Computed values

Co$_4$NiPt$_3$ (Cm) / PBEsol+DMFT / electronic heat capacity coefficient γ: 136.08 mJ/(mol K²)
La2Au4ZnAl3 (P-4m2) / r2SCAN / energy above hull: 7 meV/atom / cohesive energy: 4.15 eV/atom / states at Fermi level: 0.58 per eV per atom / unenhanced Sommerfeld coefficient: 13.6 mJ/(mol K²) / density: 9.68 g/cm³ / formation energy with spin-orbit coupling: -0.802 eV/atom